triclinic Fr1 H3 O6 Se2 (space group P1, #1)
functional: r2SCAN
formation energy: -1.09 eV/atom

orthorhombic manganese metasilicate (space group Pbcn, #60)
functional: r²SCAN+U
bulk modulus: 94 GPa
expt.: MnSiO3 (clinopyroxene P21/c): bulk modulus = 102 GPa

monoclinic As4 Li5 (space group C2/m, #12)
functional: PBEsol
shear modulus: 20 GPa
Young's modulus: 50 GPa

LaAu2Ge (space group P63/mmc)
functional: r2SCAN
formation energy: -0.66 eV/atom

trigonal Ba2 Ca1 S3 (space group P-3m1, #164)
functional: r2SCAN
volume: 29.6 Å³/atom

BaIn2Si3O10 (space group P21/m)
functional: r2SCAN
quadrupole coupling size (In): 123 MHz
highest NQR line (In): 19.6 MHz

monoclinic indium sulfide (space group Cc, #9)
functional: r²SCAN+rVV10 shifted to the HSE06 gap
refractive index at long wavelengths: 2.38
electronic permittivity: 5.65
refractive index at 589 nm: 2.58
birefringence at long wavelengths: 0.019
birefringence at 589 nm: 0.096
onset of direct absorption at 1 per μm: 2.26 eV
expt.: In2S3 (I41/amd): electronic permittivity = 6.5; In2S3 (γ, P-3m1): refractive index = 2.84 (300 K, Sb-doped)

tetragonal Ca5 O7 Y2 (space group I4/mmm, #139)
functional: r2SCAN
volume: 13.8 Å³/atom